| crystal | space group | functional | result |
|---|---|---|---|
| LiInPaCl₆ | P-31c, No. 163 | r2SCAN+rVV10 | energy offset ΔE to the next same-spin valence band 0.00 eV; ΔE to VB top of opposite spin 1.31 eV |
| CaMnO2 | R-3m | r2SCAN+U | energy offset ΔE to the next same-spin valence band 0.00 eV |
| PdGaRhO₆ | P4₂nm, No. 102 | r2SCAN | energy offset ΔE to the next same-spin valence band 0.00 eV |
| Rb₃Ba₂NpSe₆ | C2/m, No. 12 | r2SCAN+rVV10 | energy offset ΔE to the next same-spin valence band 0.06 eV |
| LiCrCl₄ | Imma, No. 74 | r2SCAN+U | energy offset ΔE to the next same-spin valence band 0.22 eV |
| Ba₃Co₂RuO₉ | Cm, No. 8 | r2SCAN+U | energy offset ΔE to the next same-spin valence band 0.03 eV |
| RbSnMoF₆ | Imma, No. 74 | r2SCAN+U | energy offset ΔE to the next same-spin valence band 0.18 eV |
| Mg2TcN3 | P-1 | r2SCAN | energy offset ΔE to the next same-spin valence band 0.17 eV |
| La2GeRuO8 | C2 | r2SCAN | energy offset ΔE to the next same-spin valence band 0.38 eV |
| Nd2AlVO6 | P21/c | r2SCAN+U | energy offset ΔE to the next same-spin valence band 0.01 eV |
| ZnMo₈O₁₀ | I4₁, No. 80 | r2SCAN+U | energy offset ΔE to the next same-spin valence band 0.00 eV |
| MnVSb₂O₈ | Cmmm, No. 65 | r2SCAN+U | energy offset ΔE to the next same-spin valence band 0.23 eV |
| Na₃Y₃NpS₈ | R-3m, No. 166 | r2SCAN | energy offset ΔE to the next same-spin valence band 0.02 eV |
| SrFe₂I₈ | C2/m, No. 12 | r2SCAN+U+rVV10 | energy offset ΔE to the next same-spin valence band 0.02 eV |
| Ca₄CrN₄ | P-1, No. 2 | r2SCAN | energy offset ΔE to the next same-spin valence band 0.02 eV |
| BaHoFe₂O₅ | Pmma, No. 51 | r2SCAN+U | energy offset ΔE to the next same-spin valence band 0.00 eV |